Task: estimate the optB88-vdW result for a neutral Ga-on-La antisite in La2Rh4GaSn3 [P-4m2] (30-atom cell).
Answer: density of states N(E) averaged over approximately E_F ± 0.4 eV 0.602 states/eV per atom

Q: What does r²SCAN+rVV10 give for Ra3USe7 [Imm2]?
A: The magnetic moment per atom is 0.00 μB/atom.

Task: estimate the r²SCAN result for V₆Cr₂Ga [C2/m, No. 12] (remark: metallic, and in good metals electrons carry most of the heat).
Answer: ratio of bulk modulus to shear modulus 1.89, longitudinal acoustic velocity 5.58 km/s, transverse speed of sound 3.11 km/s, v_m 3.47 km/s, Debye temperature T_D 435 K and minimum lattice thermal conductivity 1.2 W/m-K

Q: What does r²SCAN give for Pd₃CuZn [Cmcm, No. 63]?
A: The interband contribution to ε_2 at 0.5 eV is 46, the interband contribution to ε_2 at 0.75 eV is 39, the interband contribution to ε_2 at 1 eV is 34, the interband contribution to ε_2 at 1.25 eV is 27, the interband contribution to ε_2 at 1.5 eV is 24 and the interband contribution to ε_2 at 2 eV is 16.

Task: estimate the r²SCAN+U result for a (110)-oriented manganese aluminate spinel surface [Fd3̄m, No. 227] (terminated by half a layer of Al, with O beneath).
Answer: on-site magnetic moment μ of the outermost Mn atoms 4.05 Bohr magnetons

Q: What does r²SCAN+U give for Ag₃CoCl₂F₆ [P1̄, No. 2]?
A: The Cl quadrupolar coupling constant C_Q (absolute value) is 33.5 MHz and the frequency of the uppermost Cl NQR line is 17.1 MHz.

Task: estimate the PET-OMat-S (machine-learned potential) result for Ti₂Hf₂CN₃ [Imm2, No. 44].
Answer: K_0 256 GPa

Task: estimate the r²SCAN result for HfMn₆Ga₆ [Imm2, No. 44].
Answer: ΔE_f -0.24 eV atom⁻¹

Q: What does r²SCAN with HSE06 band edges give for the point defect V_Cr in RbGaCr₂O₈ [C2/m, No. 12]?
A: The zero-phonon line energy E_ZPL for capture of an electron by the defect with charge +2 is 2.72 eV, the reorganisation energy λ for electron capture by a centre of charge +2 is 1.02 eV and the PL peak position for radiative electron capture by the +2 charge state is 1.69 eV.

Q: What does r²SCAN+rVV10 give for Y7FeBr12 [P-1]?
A: The magnetisation μ_0M is 0.019 T.

Q: What does r²SCAN+rVV10 give for KCuBr₃ [P2₁/c, No. 14]?
A: The magnetic moment per atom is 0.00 μB/atom.

Q: What does AM05 give for Ti2Au [I4/mmm]?
A: The lowest ω_opt(Γ) (< 0 if imaginary) is 127.1 1/cm.

Q: What does r²SCAN give for In₃GaTeS₃ [Pm, No. 6] (biaxially strained by -0.5% in the (001) plane)?
A: The calculated band gap E_g is 1.37 eV.

Task: estimate the r²SCAN result for MoFe₃Au₃ZnSn [P4/nmm, No. 129].
Answer: ΔE_f 0.05 eV atom⁻¹

Task: estimate the r²SCAN result for a (110)-oriented Pt₂HgSb surface [Pbcm, No. 57].
Answer: surface energy γ 0.85 J m-2

Task: estimate the r²SCAN result for La₂Ni₄Ge₃Si [P4̄m2, No. 115].
Answer: average Bader volume per La atom 20.2 Å³, average Bader volume per Ni atom 14.6 Å³, average Bader volume per Ge atom 17.9 Å³ and average Bader volume per Si atom 15.9 Å³

Task: estimate the r²SCAN result for La₂HfRh₃As₄ [P4̄m2, No. 115].
Answer: interband contribution to ε_2 at 3 eV 11 and interband contribution to ε_2 at 5 eV 9.7

Task: estimate the r²SCAN result for Mg₅Pd₄Au [P4/mmm, No. 123].
Answer: C11 109 GPa, C12 99.5 GPa, C13 94.7 GPa, C33 116 GPa, C44 62.8 GPa and C66 53.6 GPa

Q: What does r²SCAN shifted to the HSE06 gap give for potassium hexafluororhenate(IV) (K₂ReF₆) [P3̄m1, No. 164]?
A: The ordinary-ray index of refraction at a wavelength of 589 nm is 1.54 and the refractive index n_c at 589 nm is 1.52.

Task: estimate the r²SCAN+rVV10 result for the Cu(111)–TaN-terminated TaN(101̄1) (tungsten carbide type) interface.
Answer: interfacial cleavage energy 2.69 J m-2, work of adhesion (capped at twice the metal surface energy) 2.69 J m-2, equilibrium contact angle 63.0 degrees and vertical distance across the interface 2.07 Å

Q: What does HSE06 with spin-orbit coupling where it matters, averaged at 300 K, over all directions give for half-Heusler TiNiSn [F-43m]?
A: The ⟨m_h*⟩ (HSE06) is 1.27 m_e.

Task: estimate the r²SCAN result for Zr₄O₅N₂ [I4cm, No. 108].
Answer: frequency of the strongest IR mode 369 1/cm, band strength A of the most intense IR absorption 2783 km/mol, IR intensity summed over all modes 16409 km/mol and largest ω_LO among the polar modes 749 1/cm

Task: estimate the r²SCAN+U+rVV10 result for Co(SO4)2 [C2/m] (at 300 K).
Answer: isochoric volumetric heat capacity 2.15 MJ/(m³ K)

Q: What does r²SCAN give for ScFeC [C2/m]?
A: The 3d-projected local density of states at the Fermi level per eV per scandium atom is 0.33, the 3d-projected local density of states at the Fermi level per eV per iron atom is 0.58 and the 2p-projected local density of states at the Fermi level per eV per carbon atom is 0.19.

Q: What does DD-RSH-CAM give for the point defect F_Se in scandium(III) selenide (Sc₂Se₃) [Fddd, No. 70] (site multiplicity 32, Wyckoff letter h, frac. coords 0.12 0.37 0.21) (remark: further charges may be stable)?
A: The E(+1/0) - E_VBM is 1.70 eV and the E_CBM - E(+1/0) is 0.02 eV.

Q: What does r²SCAN+U give for Ni₂VBO₆ [Pnma, No. 62]?
A: The V quadrupolar coupling constant C_Q (absolute value) is 8.23 MHz, the frequency of the uppermost V NQR line is 1.58 MHz, the B-site V_zz is 0.74 ×10²¹ V/m², the boron electric field gradient (EFG) asymmetry parameter is 0.80, the B quadrupolar coupling constant C_Q (absolute value) is 0.721 MHz and the frequency of the uppermost B NQR line is 0.397 MHz.

Q: What does GGA-PBEsol give for the neutral point defect Vac_Ir (next to 10 Ir and 2 V) in VIr₈ [I4/mmm, No. 139] (supercell of 27 atoms)?
A: The density of states N(E) averaged over approximately E_F ± 0.4 eV is 0.950 states/eV per atom.

Task: estimate the r²SCAN+U result for barium fluorosilicate (BaSiF₆) [R3̄m, No. 166].
Answer: G 29 GPa and Young's modulus of elasticity 75 GPa

Q: What does optB88-vdW give for C₁₂O₁₂Ru₄S₄ [I4̄3m, No. 217] (P = 1.5 GPa) (remark: doubtful)?
A: The m_h* (harmonic average over directions) is 4.941 m_e.

Task: estimate the r²SCAN result for Mn₂Pt₉Ga [P4/mmm, No. 123].
Answer: Ga quadrupolar coupling constant C_Q (absolute value) 1.04 MHz and frequency of the uppermost Ga NQR line 0.522 MHz

Q: What does r²SCAN give for Cu₂CdGeSeS₃ [Cm, No. 8]?
A: The Cu phonon band center is 113 1/cm, the Cd phonon band center is 96 1/cm, the Ge phonon band center is 199 1/cm, the Se phonon band center is 159 1/cm and the S phonon band center is 266 1/cm.

Task: estimate the r²SCAN result for T2-MgAl₂C₂ (temperature: 600 K).
Answer: frequency at 50% cumulative lattice thermal conductivity 162 1/cm and frequency at 90% cumulative lattice thermal conductivity 438 1/cm